Simulation summary

NdRh2Si2 (I4/mmm) / DFT (r2SCAN) / nearest neighbours (Rh–Si) 2.40 Å / nearest neighbours (Nd–Si) 3.16 Å
F12Hg3Rb4 (R-3m) / DFT (r2SCAN) / nearest neighbours (Hg–F) 2.13 Å / nearest neighbours (Rb–F) 2.79 Å